LaYNi2Ge4 in Amm2, -0.75% biaxial strain in the (001) plane / PBEsol+DMFT / highest long-lived on-site d-electron moment in the paramagnetic (PM) phase 0.049 μ_B / largest instantaneous d-electron local moment 0.985 μ_B / quasiparticle mass enhancement factor m*/mb 1.099
orthorhombic Pr2Ta3O8Se2 in Pnnm / DFT-r2SCAN / VB1–VB2 splitting 0.00 eV
melt-quenched amorphous Si17.5Al11.7Y7.3O63.5 / r2SCAN+rVV10 (remark: a learned potential made the glass) / density ρ 3.139 g/cm3 / Young's modulus of elasticity 87.115 GPa / average cation coordination number 4.612 / average nearest-neighbor bond length 1.878 Å / formation energy -3.218 eV/atom
trigonal Mg2Al2S2Se3 in P-3m1, -4.5% [1-100] uniaxial strain / vdW-DF-C09 / atomic volume 21.6 Å³/atom
monoclinic Sr2Mn(PO4)(P2O7) in P21/c / DFT-HSE06 / largest unsigned sphere-projected magnetic moment among manganese sites 3.36 μ_B
hexagonal AgNb3S6 in P63/mcm / DFT-HSE06 / calculated energy band gap 0.00 eV
cubic LaRhTe in F-43m / DFT-HSE06 / calculated Eg^dir 1.51 eV / calculated SOC-corrected band gap 1.17 eV / calculated Eg^dir (with SOC) 1.38 eV
orthorhombic Y3Au in Cmcm / DFT-r2SCAN / resistivity–mean free path product along the worst axis 54.5 ×10⁻¹⁶ Ω m² / spin polarisation of the current -11 %
tetragonal RbCuO (001) surface in I4/mmm / r2SCAN+rVV10 / surface energy per unit area 0.40 J m-2
monoclinic Cs2BaAs2O6 in C2/m / DFT-r2SCAN / energy above the convex hull 41 meV atom⁻¹ / cohesive energy (E_coh) 4.38 eV/atom / density ρ 4.64 g/cm3
tetragonal LaMg4Ga3 in P4/mmm / DFT-r2SCAN / phonon energy ħω below which 50% of the resistivity ρ(77 K) arises 12 meV
tetragonal CoPdSi in P4/nmm, Al-for-Si substitution (Al_Si), substitution level 1/8 / DFT-PBEsol / DOS within ~0.4 eV of EF 0.905 states/eV per atom / spin polarisation in the vicinity of the Fermi level -26.03 % / total spin magnetic moment of the cell 2.465 μ_B / maximum spin magnetic moment on a single atom 0.433 μ_B